First-principles data

Task: estimate the r2SCAN meta-GGA result for half-Heusler LiZnAs (F-43m).
Answer: unit cell volume 201.2 Å³, number of atoms in the cell 12 and volume per atom 16.77 Å³

Task: estimate the PET-MAD-S 1.6 (machine-learned potential) result for the cesium yttrium telluride CsYTe<sub>2</sub> (P6<sub>3</sub>/mmc, no. 194).
Answer: unit cell volume (Z = 2) 316.1 Å³

Task: estimate the r²SCAN+rVV10 result for Sr2OTe (P4/nmm).
Answer: unit cell volume (Z = 2) 214.4 Å³ and volume per atom 26.80 Å³

Q: What does MS2 give for HgCl (I4/mmm)?
A: The unit cell volume (8 atoms) is 226.9 Å³.

Q: What does r2SCAN meta-GGA give for the barium calcium silicide BaCa<sub>3</sub>Si<sub>8</sub> (R32, no. 155)?
A: The unit cell volume (hexagonal axes, 36 atoms) is 808.7 Å³.

Task: estimate the DFT (PBE) result for YSc2AlN4 (P2/m).
Answer: unit cell volume 93.87 Å³ and number of atoms in the cell 8

Task: estimate the DFT (PBEsol) result for Ge<sub>2</sub>N<sub>2</sub>O (Cc, no. 9).
Answer: unit cell volume 266.2 Å³ and number of formula units Z 4

Task: estimate the r2SCAN meta-GGA result for the hafnium zirconium carbide HfZr<sub>2</sub>C<sub>3</sub> (Immm, no. 71).
Answer: unit cell volume 154.4 Å³ and number of atoms in the cell 12

Q: What does DFT (PBEsol) give for the lanthanum chromium ruthenium phosphide La<sub>2</sub>CrRu<sub>3</sub>P<sub>4</sub> (P-4m2, no. 115)?
A: The unit cell volume (Z = 1) is 164.8 Å³.

Task: estimate the r2SCAN meta-GGA result for the barium cerium bismuth oxide Ba<sub>2</sub>CeBiO<sub>6</sub> (R-3, no. 148).
Answer: unit cell volume (hexagonal axes) 507.3 Å³ and number of formula units Z 3

Q: What does r2SCAN meta-GGA give for the lithium zinc antimonide LiZnSb (F-43m, no. 216)?
A: The unit cell volume is 255.4 Å³, the number of atoms in the cell is 12 and the volume per atom is 21.28 Å³.

Task: estimate the r2SCAN meta-GGA result for the Cu-Au-Ga compound Cu<sub>2</sub>Au<sub>6</sub>Ga (P4<sub>2</sub>/mnm, no. 136).
Answer: unit cell volume (Z = 2) 286.9 Å³

Task: estimate the HSE06+D3 result for C<sub>12</sub>H<sub>6</sub>N<sub>2</sub>O<sub>2</sub>S (P2<sub>1</sub>/c, no. 14).
Answer: unit cell volume 1017 Å³, number of atoms in the cell 92 and volume per atom 11.06 Å³

Q: What does r²SCAN+U give for Sr9Fe5WO21 (Cm)?
A: The unit cell volume is 1853 Å³, the number of formula units Z is 4 and the volume per atom is 12.87 Å³.

Task: estimate the r²SCAN+rVV10 result for the Ba-Sr-Pd-In compound BaSrPdIn (R3m, no. 160).
Answer: unit cell volume (hexagonal axes, 12 atoms) 465.0 Å³ and volume per atom 38.75 Å³

Task: estimate the HSE06 hybrid DFT result for Rb<sub>2</sub>TeO<sub>3</sub> (P-3, no. 147).
Answer: unit cell volume (12 atoms) 282.0 Å³

Task: estimate the r²SCAN+D3(BJ) result for SnAg2BeTe4 (I-4, tetragonal).
Answer: unit cell volume (Z = 2) 475.8 Å³ and volume per atom 29.74 Å³

Q: What does r2SCAN meta-GGA give for MoCr2C2 (Cmcm)?
A: The unit cell volume (Z = 4) is 206.4 Å³.

Q: What does HSE06 hybrid DFT give for HgCd3Se4 (P-43m)?
A: The unit cell volume is 232.9 Å³ and the number of formula units Z is 1.

Q: What does GFN1-xTB (tight binding) give for Si<sub>6</sub>SnC<sub>2</sub>Ge<sub>3</sub> (Fmm2, no. 42)?
A: The unit cell volume (48 atoms) is 942.8 Å³ and the volume per atom is 19.64 Å³.

Q: What does DFT (PBEsol) give for BaSrZrTiO<sub>6</sub> (Pmmm, no. 47)?
A: The unit cell volume is 133.1 Å³, the number of formula units Z is 1 and the volume per atom is 13.31 Å³.

Q: What does r2SCAN meta-GGA give for TaRh6In5 (Cmmm)?
A: The unit cell volume is 393.4 Å³ and the number of atoms in the cell is 24.

Q: What does r2SCAN meta-GGA give for rock-salt BaS?
A: The unit cell volume is 264.8 Å³ and the number of formula units Z is 4.

Q: What does DFT (PBE) give for the lithium silver chloride LiAgCl<sub>2</sub> (Pmn2<sub>1</sub>, no. 31)?
A: The unit cell volume is 193.2 Å³ and the number of atoms in the cell is 8.